First-principles data

r²SCAN + spin-orbit coupling gives electron carriers in Cu3Mg2SbO6 in R-3c a thermopower at 900 K for a doping level of 1e+18 cm⁻³ of -585 μV K⁻¹, a thermopower at 900 K for a doping level of 1e+19 cm⁻³ of -389 μV K⁻¹, a thermopower at 900 K for a doping level of 1e+20 cm⁻³ of -200 μV K⁻¹ and a thermopower at 900 K for a doping level of 1e+21 cm⁻³ of -58 μV K⁻¹.
r2SCAN gives MnRh5Ir2 in I4/mmm a magnetic moment at the Mn site of 3.75 μB and a magnetic moment at the Ir site of -0.19 μB.
r²SCAN+rVV10 gives K2NiAs2 in Cmcm (at 300 kelvin) an a-axis lattice thermal conductivity of 0.93 W/(m K), a κ_L,b of 0.94 W/(m K) and a κ_L along c of 1.5 W/(m K).
r²SCAN+rVV10 gives BaPtAuBiSb in P2_1/m a ΔE_f of -0.75 eV per atom.
r2SCAN predicts that CoIrSi in Pnma has a cobalt 3d density of states at the Fermi energy per eV per cobalt atom of 0.71, an iridium 5d density of states at the Fermi energy per eV per iridium atom of 0.38 and a silicon 3p density of states at the Fermi energy per eV per silicon atom of 0.16.
r²SCAN+rVV10 predicts that amorphous Hf-Si-O-N (cation ratio Hf:Si = 58:42, N/(N+O) = 0.06) (remark: a learned potential made the glass) has a volumetric mass density of 6.421 g cm⁻³, a modulus of elasticity of 121.454 GPa, a ⟨CN_cation⟩ of 5.244, an average distance between bonded atoms of 1.957 angstrom and a formation energy per atom of -3.237 eV per atom.
r2SCAN gives the (1 0 1) face of CaBe2Ge2-type YIr2Si2 (outermost layer IrSi, subsurface IrSi and IrSi and, on the other side, outermost layer 2 Y, subsurface IrSi) a mean surface excess energy per unit area of 1.95 J/m^2 and a mean tensile surface stress averaged over in-plane directions of 1.4 N/m.
r2SCAN gives NiSbAs in P213 an incompressibility of 111 GPa.
HSE06 + spin-orbit coupling gives electron carriers in CuNbO3 in P2_1/c a max. power factor/τ (T = 300 K) of 15 ×10¹⁰ W/(m K² s), a max. power factor/τ (T = 600 K) of 43 ×10¹⁰ W/(m K² s) and a max. power factor/τ (T = 900 K) of 69 ×10¹⁰ W/(m K² s).
r2SCAN predicts that SrZn4Si3 in P4/mmm (remark: metallic, and in good metals electrons carry most of the heat) has a B/G of 1.80, a longitudinal sound velocity v_L of 5.15 km s⁻¹, a transverse sound velocity of 2.91 km s⁻¹, a mean sound speed of 3.24 km s⁻¹, a T_Debye of 367 K and a glass limit of κ_lat of 0.89 W/(m K).
HSE06 gives MnRh5S8 in F-43m a theoretical E_gap of 0.95 eV.
HSE06 predicts that Rb2SnSi3O9 in P6_3/m has a theoretical E_gap of 5.94 eV.